Q: What does r2SCAN meta-GGA give for Ag1 Cu1 Pt2 Rb2 (C2/m, no. 12)?
A: The total spin moment per formula unit is 0.00 μB.

Task: estimate the rev-vdW-DF2 result for As2 Se1 Te2 (R$\bar{3}$m, no. 166).
Answer: magnetic moment 0.00 μB per formula unit

Task: estimate the r2SCAN meta-GGA result for Pt4 Ru1 (I4/m, no. 87).
Answer: net moment per formula unit 0.71 μB

Q: What does r2SCAN+rVV10 give for Nb1 Ni3 Se5 (P4/mmm, no. 123)?
A: The total magnetic moment is 0.00 μB/formula unit.

Q: What does r2SCAN meta-GGA give for O13 Sb6 (Cm, no. 8)?
A: The magnetic moment is 0.00 μB per formula unit.

Task: estimate the r2SCAN+rVV10 result for SnGe2As4 (I-4).
Answer: magnetic moment per formula unit 0.00 μB

Task: estimate the AM05 result for L12 Fe3Pt (Pm-3m).
Answer: net moment per formula unit 8.61 μB

Task: estimate the r2SCAN meta-GGA result for Sr2Mn2NiAs2O2 (I4/mmm).
Answer: total magnetic moment per formula unit 0.00 μB